Simulation summary

We ran r²SCAN on CaIn4 in Imma and found that its shear modulus is 9.4 GPa, its tensile modulus is 26.3 GPa, its Poisson's ratio ν is 0.40, its D_calc is 6.37 g/cc, its bulk modulus −V(∂P/∂V) is 41.9 GPa and its universal anisotropy index A^U is 0.94.
When Sc2FeSi2 in C2/m is calculated with r²SCAN, the shear modulus is 79 GPa and the tensile modulus is 191 GPa.
We ran r²SCAN on Y2Rh5As2 in P4/mmm and found that its shear modulus is 65.7 GPa, its tensile modulus is 172 GPa, its Poisson's ratio ν is 0.31, its D_calc is 9.10 g/cc, its bulk modulus −V(∂P/∂V) is 149 GPa and its universal anisotropy index A^U is 0.16.
We ran r²SCAN on K2Ti2O5 in C2/m and found that its shear modulus is 33 GPa and its tensile modulus is 86 GPa.
When YNiCuGa2 in I-4m2 is calculated with r²SCAN, the shear modulus is 34.2 GPa, the tensile modulus is 92.9 GPa, the Poisson's ratio ν is 0.36, the D_calc is 7.04 g/cc, the bulk modulus −V(∂P/∂V) is 109 GPa and the universal anisotropy index A^U is 0.16.
We ran r2SCAN+rVV10 on Tl2ReTcS4 in P1 and found that its shear modulus is 14 GPa and its tensile modulus is 38 GPa.
When Bi2FeIrO8 in Cmmm is calculated with r2SCAN+U, the shear modulus is 68.5 GPa, the tensile modulus is 178 GPa, the Poisson's ratio ν is 0.30, the D_calc is 8.65 g/cc, the bulk modulus −V(∂P/∂V) is 141 GPa and the universal anisotropy index A^U is 2.1.
We ran r²SCAN on Sc4RuPt3 in P4/mmm and found that its shear modulus is 36.8 GPa, its tensile modulus is 102 GPa, its Poisson's ratio ν is 0.39, its D_calc is 10.4 g/cc, its bulk modulus −V(∂P/∂V) is 151 GPa and its universal anisotropy index A^U is 5.2.
We ran r2SCAN+U on ZrV3O9 in Cc and found that its shear modulus is 24 GPa and its tensile modulus is 59 GPa.
When Mg3Zn2Ga9 in Immm is calculated with r²SCAN, the shear modulus is 7.0 GPa, the tensile modulus is 20.2 GPa, the Poisson's ratio ν is 0.45, the D_calc is 5.55 g/cc, the bulk modulus −V(∂P/∂V) is 62.5 GPa and the universal anisotropy index A^U is 26.
When Ba2SrCaS4 in P2/m is calculated with r2SCAN+rVV10, the shear modulus is 31.1 GPa, the tensile modulus is 77.8 GPa, the Poisson's ratio ν is 0.25, the D_calc is 3.84 g/cc, the bulk modulus −V(∂P/∂V) is 51.5 GPa and the universal anisotropy index A^U is 0.68.
We ran r²SCAN on BaMg2Si2 in I4/mmm and found that its shear modulus is 45.2 GPa, its tensile modulus is 106 GPa, its Poisson's ratio ν is 0.17, its D_calc is 3.37 g/cc, its bulk modulus −V(∂P/∂V) is 53.0 GPa and its universal anisotropy index A^U is 0.23.
We ran r2SCAN+rVV10 on C5H10N2O in Cc and found that its shear modulus is 4.3 GPa, its tensile modulus is 11.5 GPa, its Poisson's ratio ν is 0.34, its D_calc is 1.23 g/cc, its bulk modulus −V(∂P/∂V) is 11.4 GPa and its universal anisotropy index A^U is 1.7.
We ran r²SCAN on Cr3Te2S2 in C2/m and found that its shear modulus is 30.6 GPa, its tensile modulus is 78.9 GPa, its Poisson's ratio ν is 0.29, its D_calc is 5.23 g/cc, its bulk modulus −V(∂P/∂V) is 61.9 GPa and its universal anisotropy index A^U is 0.46.
We ran r2SCAN+U on Na2ZnCoF6 in P2_1/c and found that its shear modulus is 34.6 GPa, its tensile modulus is 90.5 GPa, its Poisson's ratio ν is 0.31, its D_calc is 4.06 g/cc, its bulk modulus −V(∂P/∂V) is 77.5 GPa and its universal anisotropy index A^U is 0.18.
We ran r2SCAN+rVV10 on Cs4SnGeS6 in Cm and found that its shear modulus is 7.0 GPa, its tensile modulus is 18.6 GPa, its Poisson's ratio ν is 0.32, its D_calc is 3.67 g/cc, its bulk modulus −V(∂P/∂V) is 17.0 GPa and its universal anisotropy index A^U is 3.2.
We ran r²SCAN on Rh2Ga in Pnma and found that its shear modulus is 87.3 GPa, its tensile modulus is 232 GPa, its Poisson's ratio ν is 0.33, its D_calc is 11.1 g/cc, its bulk modulus −V(∂P/∂V) is 226 GPa and its universal anisotropy index A^U is 0.13.
We ran r2SCAN+rVV10 on CsRbSn2I5Br in Pmc2_1 and found that its shear modulus is 7 GPa and its tensile modulus is 18 GPa.
We ran r²SCAN on Ca4Ni2RuC5 in C2/m and found that its shear modulus is 30.7 GPa, its tensile modulus is 82.5 GPa, its Poisson's ratio ν is 0.34, its D_calc is 3.78 g/cc, its bulk modulus −V(∂P/∂V) is 86.0 GPa and its universal anisotropy index A^U is 4.8.
We ran r2SCAN+U on SrCaMn(PO4)2 in P-1 and found that its shear modulus is 36.9 GPa, its tensile modulus is 95.9 GPa, its Poisson's ratio ν is 0.30, its D_calc is 3.69 g/cc, its bulk modulus −V(∂P/∂V) is 77.4 GPa and its universal anisotropy index A^U is 0.38.
When ZnMnTi2O6 in R3 is calculated with r2SCAN+U, the shear modulus is 65.4 GPa, the tensile modulus is 175 GPa, the Poisson's ratio ν is 0.34, the D_calc is 4.88 g/cc, the bulk modulus −V(∂P/∂V) is 179 GPa and the universal anisotropy index A^U is 1.0.
We ran r²SCAN on Y5Ru2Bi in I4/mcm and found that its shear modulus is 23.0 GPa, its tensile modulus is 61.2 GPa, its Poisson's ratio ν is 0.33, its D_calc is 6.88 g/cc, its bulk modulus −V(∂P/∂V) is 57.7 GPa and its universal anisotropy index A^U is 0.40.
When Sc2TeSe2 in Immm is calculated with r2SCAN+rVV10, the shear modulus is 31.9 GPa, the tensile modulus is 78.6 GPa, the Poisson's ratio ν is 0.23, the D_calc is 4.70 g/cc, the bulk modulus −V(∂P/∂V) is 46.1 GPa and the universal anisotropy index A^U is 0.79.
We ran r2SCAN+U on MnFeF6 in P21/c and found that its shear modulus is 34 GPa and its tensile modulus is 69 GPa.